{"compound": "BaSnF6", "space_group": "Fm-3m", "method": "DFT (LDA)", "theoretical smallest direct gap [eV]": 5.690}
{"compound": "intermetallic Mn3Co2PtNi2", "space_group": "Fmm2, orthorhombic", "system": "+2.4% (001) biaxial strain", "method": "HSEsol", "remark": "doubtful: the run may have ended in a false, metastable or unconverged electronic or spin state", "net magnetization [μB per atom]": 0.00}
{"compound": "Ag2SiS3", "space_group": "P21/c", "method": "DFT (PBEsol)", "net magnetization [μB per atom]": 0.00}
{"compound": "amorphous In6As10Te76Se8", "method": "r2SCAN+rVV10", "remark": "a learned potential made the glass; this method failed its lab check; its conductivities tend to be low", "κ_AF at 100 K [W/m-K]": 0.133, "κ_AF at 150 K [W/m-K]": 0.137, "κ_AF at 200 K [W/m-K]": 0.138, "κ_AF at 250 K [W/m-K]": 0.139, "κ_AF at 400 K [W/m-K]": 0.140, "κ_AF at 500 K [W/m-K]": 0.140}
{"compound": "cesium lead oxide (Cs4PbO4)", "space_group": "P21/c, monoclinic", "system": "(001)-oriented surface, outermost layer 2 Cs, subsurface O, from the bulk band edges", "method": "hybrid DFT (HSE06)", "E_vac − E_VBM [eV]": 3.76}
{"compound": "ordered MgTe0.5Se0.5", "space_group": "I-42d, tetragonal", "system": "lithium dopant on a magnesium site, under the most favorable growth conditions for the defect", "method": "r2SCAN+rVV10 with HSE06 band edges", "defect formation energy at the valence band maximum (q = +1) [eV]": 0.85, "defect formation energy at the valence band maximum (q = 0) [eV]": 1.00, "defect formation energy at the valence band maximum (q = -1) [eV]": 2.05}
{"compound": "CuAu-ordered CuInS2", "space_group": "P-4m2, tetragonal", "system": "vacant copper site, under the most favorable growth conditions for the defect", "method": "r2SCAN with HSE06 band edges", "defect formation energy at the valence band maximum (q = 0) [eV]": 0.78, "defect formation energy at the valence band maximum (q = -1) [eV]": 0.84}
{"compound": "LiUIBr4", "space_group": "C2/m, monoclinic", "method": "r2SCAN+U", "maximum spin moment within an atomic sphere [Bohr magnetons]": 1.95}
{"compound": "SrZr4(PO4)6", "space_group": "R-3", "system": "Tb on Sr's site", "method": "hybrid DFT (HSE06)", "remark": "4f levels left out", "(+1/0) CTL above the VBM [eV]": 5.31, "(+1/0) CTL below the CBM [eV]": 1.10, "(0/−1) CTL above the VBM [eV]": 6.04}
{"compound": "Sn4PbGeS2Te4", "space_group": "Cm, monoclinic", "method": "hybrid DFT (HSE06)", "theoretical band gap [eV]": 0.36}
{"compound": "Cs2Pb(SO4)2", "space_group": "R-3m, rhombohedral", "method": "DFT (r2SCAN)", "principal component of the electric field gradient at the cesium site [×10²¹ V/m²]": -2.36, "asymmetry parameter η of the Cs EFG tensor": 0.00, "magnitude of C_Q(Cs) [MHz]": 0.195, "highest NQR transition frequency for Cs [MHz]": 0.042, "principal component of the electric field gradient at the lead site [×10²¹ V/m²]": -10.8, "asymmetry parameter η of the Pb EFG tensor": 0.00}
{"compound": "strontium calcium tin oxide (SrCaSn2O6)", "space_group": "P4/mmm, tetragonal", "method": "mTASK", "median photon energy hν for optical transitions [eV]": 11.46}
{"compound": "body-centered cubic Na", "method": "SCAN", "elastic modulus C33 [GPa]": 8.2}
{"compound": "intermetallic MgMnPt2", "space_group": "Cmmm, orthorhombic", "method": "PBEsol+DMFT", "highest long-lived on-site d-electron moment in the paramagnetic (PM) phase [Bohr magnetons]": 3.986, "highest instantaneous on-site magnetic moment of the d electrons [Bohr magnetons]": 4.080}
{"compound": "intermetallic Y2PdPt", "space_group": "Pmn21, orthorhombic", "method": "DFT (r2SCAN)", "shear modulus μ [GPa]": 31.8, "E-modulus [GPa]": 86.2, "Poisson ratio": 0.36, "mass density [g/cm^3]": 8.99, "bulk modulus (K) [GPa]": 98.6, "universal anisotropy factor A_U": 0.49}
{"compound": "intermetallic La3PdCu2In3", "space_group": "P-62m, hexagonal", "method": "DFT (r2SCAN)", "Bader volume averaged over La sites [Å³]": 23.7, "Bader volume averaged over Pd sites [Å³]": 22.9, "Bader volume averaged over Cu sites [Å³]": 22.3, "Bader volume averaged over In sites [Å³]": 25.4}
{"compound": "intermetallic YAu2", "space_group": "I4/mmm, tetragonal", "system": "indium dopant on a gold site, 1 out of 18", "method": "r2SCAN+D3(BJ)+SOC", "remark": "doubtful: it includes the strain energy of another functional's geometry", "substitution energy E_sub [eV]": 0.83}
{"compound": "Cs2RbYF6", "space_group": "Fm-3m", "method": "DFT (r2SCAN)", "convex hull distance ΔE_hull [meV atom⁻¹]": 11, "cohesion energy [eV atom⁻¹]": 4.72, "mass density [g/cm^3]": 4.09}
{"compound": "intermetallic La2Y3Rh2", "space_group": "C2/m, monoclinic", "method": "DFT (r2SCAN)", "Fermi-level density of states [per eV per atom]": 0.90}
{"compound": "Na2S(110) (Fm-3m)/CdTe(110) (F-43m) heterostructure", "method": "r2SCAN+rVV10 with HSE06 band edges", "band offset VBM(Na2S) − VBM(CdTe) [eV]": -1.69, "band offset CBM(Na2S) − CBM(CdTe) [eV]": 0.600}
{"compound": "ordered Hg0.5Cd0.5S", "space_group": "R3m, rhombohedral", "method": "r2SCAN+rVV10", "average on-site IFC (Hg) [N/m]": 70, "average on-site IFC (Cd) [N/m]": 97, "average on-site IFC (S) [N/m]": 120}
{"compound": "intermetallic HfFeNi4", "space_group": "F-43m, cubic", "method": "DFT (r2SCAN)", "C_abs/V of a small sphere in water (400–700 nm) [μm²/μm³]": 15, "C_abs/V of a small sphere in water (700–1350 nm) [μm²/μm³]": 2.9}
{"compound": "amorphous Si18Sb19Te63", "method": "r2SCAN+rVV10", "remark": "a learned potential made the glass; this method failed its lab check; its conductivities tend to be low", "κ_AF at 300 K [W/m-K]": 0.124, "coefficient of thermal diffusivity at 300 K [mm²/s]": 0.112}
{"compound": "MnCu3", "space_group": "I4/mmm", "method": "DFT (r2SCAN)", "formation energy [eV atom⁻¹]": -0.02}
{"compound": "wurtzite-stannite Cu2CdGeS4", "space_group": "Pmn21, orthorhombic", "method": "HSE06 with spin–orbit coupling", "intrinsic carrier concentration at 900 K [cm^-3]": 1.2e+15}
{"compound": "K2MgH4(001) (I4/mmm)/SnF4(001) (I4/mmm) heterostructure", "method": "r2SCAN+rVV10 with HSE06 band edges", "band offset VBM(K2MgH4) − VBM(SnF4) [eV]": 4.85, "band offset CBM(K2MgH4) − CBM(SnF4) [eV]": 3.91}
{"compound": "magnesium copper silicide (Mg6Cu16Si7)", "space_group": "Fm-3m, cubic", "method": "DFT (r2SCAN)", "fraction of the positive contribution to thermal expansion canceled by modes with negative Grüneisen parameters at 300 K (r2SCAN) [%]": 0.00, "mean linear thermal expansion coefficient at 300 K within the full quasi-harmonic approximation (r2SCAN) [10⁻⁶/K]": 17.2, "estimated high-T (∂P/∂T)_V from r2SCAN [MPa/K]": 5.99}
{"compound": "Co2PtSi2", "space_group": "P4/mbm", "method": "DFT (r2SCAN)", "ρλ along the worst axis [×10⁻¹⁶ Ω m²]": 22.6}
{"compound": "intermetallic WFe2Ni", "space_group": "I-4m2, tetragonal", "method": "r2SCAN with spin–orbit coupling", "m_L(Ni) with spins along the c direction [Bohr magnetons]": 0.030, "orbital moment of Ni for a-axis magnetisation [Bohr magnetons]": 0.029}
{"compound": "Mn3As2", "space_group": "C2/m", "method": "DFT (r2SCAN)", "mass density [g/cm^3]": 6.12}
{"compound": "TbZn3", "space_group": "Pnma", "method": "DFT (r2SCAN)", "remark": "metallic, and in good metals electrons carry most of the heat", "K/G": 1.87, "longitudinal elastic wave velocity (v_l) [km s⁻¹]": 4.12, "transverse elastic wave velocity v_t [km s⁻¹]": 2.30, "mean sound speed [km s⁻¹]": 2.56, "Debye temperature θ_D [K]": 291, "minimum lattice thermal conductivity [W/m-K]": 0.71}
{"compound": "C11H12N2S", "space_group": "P-1, triclinic", "method": "r2SCAN+rVV10", "conduction-band effective mass [m0]": 5.80}